- orthorhombic GaIn₂PAs₂ [Imm2, no. 44]: DFT-PBEsol unit cell volume 304.1 Å³, number of atoms in the cell 12
- orthorhombic WTa [Cmmm, no. 65]: MS-B86bl unit cell volume (4 atoms) 66.36 Å³